Computed values

rhombohedral BiSb3Te6 in #160, holes by HSE06 + spin-orbit coupling -> thermopower S with 1e+18 carriers/cm³ at 600 K 95 μV K⁻¹, thermopower S with 1e+19 carriers/cm³ at 600 K 196 μV K⁻¹, thermopower S with 1e+20 carriers/cm³ at 600 K 159 μV K⁻¹
hexagonal Ca2IrIn3 in #194 by DFT-r2SCAN -> shear modulus 43.5 GPa, E 109 GPa, Poisson ratio (ν) 0.25, density 7.40 g/cm3, hydrostatic bulk modulus 71.7 GPa, elastic anisotropy (universal index) 0.22
orthorhombic NbVB2 in #38, (0 1 3)-oriented surface by DFT-r2SCAN -> surface energy γ 3.61 J/m^2
cubic Cs2InVBr6 in #225 by r2SCAN+U+rVV10 -> convex hull distance ΔE_hull 106 meV/atom, density 4.35 g/cm3
orthorhombic CaAuGa in #62 by DFT-r2SCAN -> average interband ε₂ between 800 and 2500 nm 32
Au4BiSb in Amm2 by DFT-r2SCAN -> reflectivity at 450 nm 61 %, reflectivity at 550 nm 61 %, reflectivity at 633 nm 63 %, reflectivity at 650 nm 63 %
C12H14MnN4O14 in P-1 by r2SCAN+U+rVV10 shifted to the HSE06 gap -> computed optical absorption onset relative to Eg 0.02 eV, direct absorption edge (α = 10 μm⁻¹) 1.62 eV, direct absorption coefficient at 589 nm 11 per μm, maximum theoretical PV efficiency for a 0.5-micrometer-thick absorber (direct absorption only) 23.7 %
monoclinic BaCaMnF7 in #14 by r2SCAN+U -> computed VBM–CBM gap 2.09 eV
trigonal Zr2MoSe3Te3 in #156 by r2SCAN+rVV10 -> lowest optical-branch frequency at the BZ center (negative for an imaginary mode) 22.27 1/cm
Sc4Bi3 in I-43d by DFT-r2SCAN -> maximum local magnetic moment 0.53 μB, μ0M 0.20 T, absolute value of the spin polarization at EF 99 %, energy by which FM order is favored over the best competing order 49 meV per magnetic atom
tetragonal CaAl2Te4 in #125 by r2SCAN+rVV10 -> electron effective mass 0.29 m_0
orthorhombic Ca4Mn2Al2O11 in #69 by r2SCAN+U -> Vzz at the Mn nucleus 1.09 ×10²¹ V/m², η of the EFG at Mn 0.12, magnitude of the Mn quadrupole coupling constant 8.72 MHz, highest Mn NQR frequency 2.61 MHz